Computed values

- Y3V3Tl2C2 [P-4m2]: PET-OMat-S (machine-learned potential) unit cell volume 189.2 Å³, number of atoms in the cell 10, volume per atom 18.92 Å³
- Ba6N3H2Br [C2/m]: r2SCAN unit cell volume (24 atoms) 636.7 Å³